r²SCAN+rVV10 predicts that HfI2Br2 (P2/c) has a Bader volume averaged over Hf sites of 13.6 Å3, a Bader volume averaged over I sites of 43.7 Å3 and a Bader volume averaged over Br sites of 40.2 Å3.